Simulation summary

r2SCAN + spin-orbit coupling run on Li4(OH)3Cl (P21/m), holes (remark: The holes are so heavy that they may hop rather than move in bands, which the calculation assumes) finished: 600 K Seebeck coefficient when doped to 1e+18 carriers per cubic centimeter = 839 uV/K, 600 K Seebeck coefficient when doped to 1e+19 carriers per cubic centimeter = 640 uV/K, 600 K Seebeck coefficient when doped to 1e+20 carriers per cubic centimeter = 442 uV/K, 600 K Seebeck coefficient when doped to 1e+21 carriers per cubic centimeter = 247 uV/K
HSE06 + spin-orbit coupling run on trigonal MgO3Zn2 (P-3m1), holes finished: 600 K Seebeck coefficient when doped to 1e+18 carriers per cubic centimeter = 847 uV/K, 600 K Seebeck coefficient when doped to 1e+19 carriers per cubic centimeter = 649 uV/K, 600 K Seebeck coefficient when doped to 1e+20 carriers per cubic centimeter = 452 uV/K, 600 K Seebeck coefficient when doped to 1e+21 carriers per cubic centimeter = 267 uV/K
HSE06 + spin-orbit coupling run on rhombohedral CdS (R3m), holes finished: 600 K Seebeck coefficient when doped to 1e+18 carriers per cubic centimeter = 674 uV/K, 600 K Seebeck coefficient when doped to 1e+19 carriers per cubic centimeter = 476 uV/K, 600 K Seebeck coefficient when doped to 1e+20 carriers per cubic centimeter = 283 uV/K, 600 K Seebeck coefficient when doped to 1e+21 carriers per cubic centimeter = 114 uV/K
r2SCAN + spin-orbit coupling run on hexagonal AgErSn (P63mc), holes (remark: The undoped crystal's own electrons and holes change the coefficient by 10 μV/K or more up to 10²⁰ per cm³ at 300 K, up to 10²⁰ at 600 K and up to 10²¹ at 900 K, and the second set's often at heavier doping and lower temperature too. Those values, of which some even have their sign reversed, hang on the overlap, and on giving electrons and holes the same relaxation time. r2SCAN can close a real gap. In the DFT code and without spin-orbit coupling, HSE06 gives these bands no gap) finished: 600 K Seebeck coefficient when doped to 1e+18 carriers per cubic centimeter = -25 uV/K, 600 K Seebeck coefficient when doped to 1e+19 carriers per cubic centimeter = -25 uV/K, 600 K Seebeck coefficient when doped to 1e+20 carriers per cubic centimeter = -25 uV/K, 600 K Seebeck coefficient when doped to 1e+21 carriers per cubic centimeter = 11 uV/K
r2SCAN + spin-orbit coupling run on triclinic C10H12CdN4O4 (P-1), conduction electrons finished: 600 K Seebeck coefficient when doped to 1e+18 carriers per cubic centimeter = -726 uV/K, 600 K Seebeck coefficient when doped to 1e+19 carriers per cubic centimeter = -527 uV/K, 600 K Seebeck coefficient when doped to 1e+20 carriers per cubic centimeter = -329 uV/K, 600 K Seebeck coefficient when doped to 1e+21 carriers per cubic centimeter = -130 uV/K
r2SCAN + spin-orbit coupling run on monoclinic O8PtS2 (C2/m), conduction electrons finished: 600 K Seebeck coefficient when doped to 1e+18 carriers per cubic centimeter = -741 uV/K, 600 K Seebeck coefficient when doped to 1e+19 carriers per cubic centimeter = -543 uV/K, 600 K Seebeck coefficient when doped to 1e+20 carriers per cubic centimeter = -346 uV/K, 600 K Seebeck coefficient when doped to 1e+21 carriers per cubic centimeter = -159 uV/K
HSE06 + spin-orbit coupling run on rhombohedral AgO3Ta (R3c), conduction electrons finished: 600 K Seebeck coefficient when doped to 1e+18 carriers per cubic centimeter = -691 uV/K, 600 K Seebeck coefficient when doped to 1e+19 carriers per cubic centimeter = -493 uV/K, 600 K Seebeck coefficient when doped to 1e+20 carriers per cubic centimeter = -298 uV/K, 600 K Seebeck coefficient when doped to 1e+21 carriers per cubic centimeter = -118 uV/K
r2SCAN + spin-orbit coupling run on orthorhombic C4N6Zn (Pnma), holes (remark: The holes are so heavy that they may hop rather than move in bands, which the calculation assumes) finished: 600 K Seebeck coefficient when doped to 1e+18 carriers per cubic centimeter = 840 uV/K, 600 K Seebeck coefficient when doped to 1e+19 carriers per cubic centimeter = 641 uV/K, 600 K Seebeck coefficient when doped to 1e+20 carriers per cubic centimeter = 443 uV/K, 600 K Seebeck coefficient when doped to 1e+21 carriers per cubic centimeter = 242 uV/K
r2SCAN + spin-orbit coupling run on tetragonal AsBaCdF (P4/nmm), conduction electrons finished: 600 K Seebeck coefficient when doped to 1e+18 carriers per cubic centimeter = -463 uV/K, 600 K Seebeck coefficient when doped to 1e+19 carriers per cubic centimeter = -269 uV/K, 600 K Seebeck coefficient when doped to 1e+20 carriers per cubic centimeter = -103 uV/K
r2SCAN + spin-orbit coupling run on monoclinic Cu2Se3Te (Cc), holes (remark: The undoped crystal's own electrons and holes change the coefficient by 10 μV/K or more up to 10¹⁹ per cm³ at 600 K and up to 10²⁰ at 900 K, and the second set's often at heavier doping and lower temperature too. Those values hang on the gap, and on giving electrons and holes the same relaxation time. r2SCAN usually makes a gap too narrow. HSE06 gives these bands a gap of 0.97 eV) finished: 600 K Seebeck coefficient when doped to 1e+18 carriers per cubic centimeter = 77 uV/K, 600 K Seebeck coefficient when doped to 1e+19 carriers per cubic centimeter = 455 uV/K, 600 K Seebeck coefficient when doped to 1e+20 carriers per cubic centimeter = 312 uV/K, 600 K Seebeck coefficient when doped to 1e+21 carriers per cubic centimeter = 141 uV/K
HSE06 + spin-orbit coupling run on triclinic Na2C6O4Br2·4H2O (P-1), holes finished: 600 K Seebeck coefficient when doped to 1e+18 carriers per cubic centimeter = 721 uV/K, 600 K Seebeck coefficient when doped to 1e+19 carriers per cubic centimeter = 522 uV/K, 600 K Seebeck coefficient when doped to 1e+20 carriers per cubic centimeter = 323 uV/K, 600 K Seebeck coefficient when doped to 1e+21 carriers per cubic centimeter = 115 uV/K
r2SCAN + spin-orbit coupling run on Ag2Zn2TeO6 (C2/m), holes (remark: The undoped crystal's own electrons and holes change the coefficient by 10 μV/K or more up to 10¹⁸ per cm³ at 900 K, and the second set's often at heavier doping and lower temperature too. Those values hang on the gap, and on giving electrons and holes the same relaxation time. r2SCAN usually makes a gap too narrow. HSE06 gives these bands a gap of 2.12 eV) finished: 600 K Seebeck coefficient when doped to 1e+18 carriers per cubic centimeter = 704 uV/K, 600 K Seebeck coefficient when doped to 1e+19 carriers per cubic centimeter = 506 uV/K, 600 K Seebeck coefficient when doped to 1e+20 carriers per cubic centimeter = 308 uV/K, 600 K Seebeck coefficient when doped to 1e+21 carriers per cubic centimeter = 122 uV/K
r2SCAN + spin-orbit coupling run on monoclinic AlFO4S (C2/c), conduction electrons finished: 600 K Seebeck coefficient when doped to 1e+18 carriers per cubic centimeter = -503 uV/K, 600 K Seebeck coefficient when doped to 1e+19 carriers per cubic centimeter = -307 uV/K, 600 K Seebeck coefficient when doped to 1e+20 carriers per cubic centimeter = -131 uV/K
HSE06 + spin-orbit coupling run on triclinic NaO5PTe (P-1), holes finished: 600 K Seebeck coefficient when doped to 1e+18 carriers per cubic centimeter = 702 uV/K, 600 K Seebeck coefficient when doped to 1e+19 carriers per cubic centimeter = 504 uV/K, 600 K Seebeck coefficient when doped to 1e+20 carriers per cubic centimeter = 308 uV/K, 600 K Seebeck coefficient when doped to 1e+21 carriers per cubic centimeter = 122 uV/K
r2SCAN + spin-orbit coupling run on TaCl4 (C2/m), electrons (remark: The undoped crystal's own electrons and holes change the coefficient by 10 μV/K or more up to 10¹⁸ per cm³ at 900 K, and the second set's often at heavier doping and lower temperature too. Those values hang on the gap, and on giving electrons and holes the same relaxation time. r2SCAN usually makes a gap too narrow. HSE06 gives these bands a gap of 2.09 eV) finished: 600 K Seebeck coefficient when doped to 1e+18 carriers per cubic centimeter = -708 uV/K, 600 K Seebeck coefficient when doped to 1e+19 carriers per cubic centimeter = -510 uV/K, 600 K Seebeck coefficient when doped to 1e+20 carriers per cubic centimeter = -313 uV/K, 600 K Seebeck coefficient when doped to 1e+21 carriers per cubic centimeter = -124 uV/K
r2SCAN + spin-orbit coupling run on 2H-GaSb, conduction electrons (remark: The undoped crystal's own electrons and holes change the coefficient by 10 μV/K or more up to 10¹⁸ per cm³ at 600 K and up to 10¹⁹ at 900 K, and the second set's often at heavier doping and lower temperature too. Those values hang on the gap, and on giving electrons and holes the same relaxation time. r2SCAN usually makes a gap too narrow. HSE06 gives these bands a gap of 0.50 eV) finished: 600 K Seebeck coefficient when doped to 1e+18 carriers per cubic centimeter = -247 uV/K, 600 K Seebeck coefficient when doped to 1e+19 carriers per cubic centimeter = -218 uV/K, 600 K Seebeck coefficient when doped to 1e+20 carriers per cubic centimeter = -143 uV/K, 600 K Seebeck coefficient when doped to 1e+21 carriers per cubic centimeter = -81 uV/K